Calculated properties

According to HSE06 hybrid DFT, AuBiCsK (space group Ama2, #40) (remark: doubtful) has a hole eff. mass (directional harmonic avg.) of 1.048 m_e.

At the r2SCAN meta-GGA level, scandium monotelluride (space group P6₃/mmc, #194) shows an average Sc Bader charge of 1.50 e and an average Te Bader charge of -1.50 e.

At the r2SCAN meta-GGA level, Ru₁₂Si₇Zr₂ (space group P-6, #174) shows an unscreened plasma frequency of 2.00 eV, a vF,rms of 1.76 ×10⁵ m/s, a ρ0 × λ of 23.6 ×10⁻¹⁶ Ω m², a smallest intraband plasma frequency of 1.04 eV, a ħω_p (max) of 3.14 eV and an electrical resistivity times electron mean free path (ρ·λ) for transport along the best axis of 10.3 ×10⁻¹⁶ Ω m².

According to r2SCAN meta-GGA, Ta6W2Mo (space group C2/m) has a shear modulus G of 76.7 GPa, a tensile modulus of 207 GPa, a Poisson's ratio (μ) of 0.35, a calculated density of 16.6 g/cm3, a hydrostatic bulk modulus of 230 GPa and a universal elastic anisotropy (AU) of 0.08.

According to r2SCAN meta-GGA, F₈RbTaTl₂ (space group P2/m, #10) has a volume of 21 Å^3/atom.

At the r2SCAN meta-GGA level, In₃Sn₂Sr₂ (space group C2/m, #12) shows an unscreened plasma frequency of 4.27 eV, a vF,rms of 6.75 ×10⁵ m/s, a ρ0 × λ of 19.3 ×10⁻¹⁶ Ω m², a smallest intraband plasma frequency of 3.61 eV, a ħω_p (max) of 4.61 eV and an electrical resistivity times electron mean free path (ρ·λ) for transport along the best axis of 16.4 ×10⁻¹⁶ Ω m².

At the r2SCAN+rVV10 level, PdS₃Sn₄ (space group Pm, #6) shows a reflectivity (450 nm) of 46 %, a reflectivity (550 nm) of 50 %, a reflectivity (633 nm) of 46 % and a reflectivity (650 nm) of 45 %.

According to r2SCAN+rVV10 shifted to the HSE06 gap, CaO₄PTl (space group P2₁/m, #11) has a refractive index in the long-wavelength limit of 1.80, an electronic dielectric constant of 3.23, a refractive index at 589 nm of 1.83, a zero-frequency electronic birefringence Δn(0) of 0.020, a birefringence at 589 nm of 0.022 and a constringence of 37.

At the r2SCAN meta-GGA level, Ag₂Ba₆O (space group P2₁/c, #14) shows an elastic tensor component C46 of -1.4 GPa.

According to PBEsol+SOC, Fr2Mn2BrCl5 (space group Amm2) (remark: not the ground state) has a maximum spin magnetic moment on a single atom of 4.420 μ_B and a largest orbital moment magnitude on any atom of 0.003 μ_B.

At the r2SCAN+rVV10 level, Ruddlesden-Popper Ca₃Ti₂O₇(110) deposited on α-BiNbO₄(010) shows a work of separation of 0.715 J/m2, a shortest film–substrate distance of 2.25 angstrom and a dipole potential step across the interface of 0.0128 eV.

According to evGW0 from r2SCAN, ordered Mg₀.₈Zn₀.₂O (space group C2/m, #12) has a minimum vertical QP gap in eigenvalue-only self-consistent GW with fixed W (evGW0) of 7.35 eV.

According to r2SCAN with HSE06 band edges, Lu-site Zr in Ba₃Lu₄O₉ (space group R32, #155) (6c site (0, 0, 0.28), most favorable growth conditions for this defect) (remark: The perfect crystal gains by a distortion that a defect or a carrier set off in another calculation, so it is probably unstable at 0 K, and these numbers are for the undistorted form) has an E_f(q = +1, EF = E_VBM) of -3.51 eV and an E_f(q = 0, EF = E_VBM) of 0.69 eV.

At the PET-MAD-S 1.6 (machine-learned potential) level, AlBaPdZn₂ (space group Imm2, #44) (at 2 gigapascals) shows a frequency of the lowest Γ-point optical mode (negative values denote imaginary frequencies) of 48.62 cm⁻¹.

According to r2SCAN meta-GGA, a neutral N vacancy in BaMg2N2 (space group P-3m1) has a vacancy-induced Δμ_tot of 0.00 μ_B.

At the r2SCAN meta-GGA level, Ni₄P₃Y (space group P4/mmm, #123) shows a ratio of absorption cross-section to particle volume for a small sphere suspended in water at wavelengths of 400 to 700 nm of 17 μm²/μm³ and a ratio of absorption cross-section to particle volume for a small sphere suspended in water at wavelengths of 700 to 1350 nm of 8.8 μm²/μm³.